Computed values

We ran G0W0 from r2SCAN (with r2SCAN's spin-orbit coupling added) on chalcopyrite MgGeP2 and found that its smallest vertical gap minus band gap by single-shot GW including spin-orbit effects is 0.00 eV.